First-principles data

Crystal  Space group  Method  Result
intermetallic ScZrRuAl  P4mm, #99  r2SCAN  magnitude of the Zr quadrupole coupling constant 4.69 MHz; position of the highest-frequency peak in the zirconium NQR spectrum 1.41 MHz; Vzz at the Ru nucleus 1.55 ×10²¹ V/m²; asymmetry parameter η of the Ru EFG tensor 0.00; magnitude of the Ru quadrupole coupling constant 17.2 MHz; position of the highest-frequency peak in the ruthenium NQR spectrum 5.16 MHz
HLaLiP  P4/nmm, #129  r2SCAN  magnitude of the La quadrupole coupling constant 58.0 MHz; position of the highest-frequency peak in the lanthanum NQR spectrum 12.4 MHz; Vzz at the P nucleus 2.33 ×10²¹ V/m²; asymmetry parameter η of the P EFG tensor 0.00; Vzz at the H nucleus 0.00 ×10²¹ V/m²
cerium zinc germanide (CeZnGe)  P63/mmc, #194  r2SCAN  magnitude of the Ge quadrupole coupling constant 20.8 MHz; position of the highest-frequency peak in the germanium NQR spectrum 3.47 MHz
Tl2AgVCl6  C2/m  r2SCAN+U+rVV10  magnitude of the V quadrupole coupling constant 8.78 MHz; position of the highest-frequency peak in the vanadium NQR spectrum 1.81 MHz